Simulation summary

BaFe2Se4 (space group I4/m) / r²SCAN (remark: not the ground state; doubtful) / unit cell volume (14 atoms) 326.3 Å³
CsCl-type YAu / AM05 / unit-cell volume 44.11 Å³ / number of formula units Z 1 / volume per atom 22.05 Å³
monoclinic Ta₂Nb₂N₅ (space group No. 8) / PET-MAD-S 1.6 (machine-learned potential) / unit cell volume (Z = 2) 202.2 Å³ / volume per atom 11.24 Å³
monoclinic Rb₂HfCl₂Br₄ (space group No. 12) / GGA-PBEsol / unit cell volume (18 atoms) 572.9 Å³
orthorhombic AgSbTe₂ (space group No. 65) / WC / unit-cell volume (8 atoms) 215.2 Å³
hexagonal DyRh₃B₂ (space group No. 191) / r²SCAN / cell volume V 78.30 Å³ / number of atoms in the cell 6
SrSnO3 (space group Cmcm) / GGA-PBEsol / unit cell volume 264.5 Å³ / number of atoms in the cell 20 / volume per atom 13.22 Å³
double perovskite Ba₂YSbO₆ (space group No. 225) / r²SCAN / unit cell volume (40 atoms) 600.0 Å³
aragonite-type BaCO₃ / PBE+D3 / volume of the unit cell (Z = 4) 306.2 Å³
cubic Ti₆Ga₂C (space group No. 225) / SevenNet-l3i5 (machine-learned potential) / volume of the conventional unit cell (36 atoms) 557.2 Å³
cubic CoPt₃ (space group No. 221) / MEAM (force field) / unit cell volume (Z = 1) 57.36 Å³
otavite (CdCO₃) / GGA-PBE / cell volume (hexagonal axes) 360.0 Å³ / number of formula units Z 6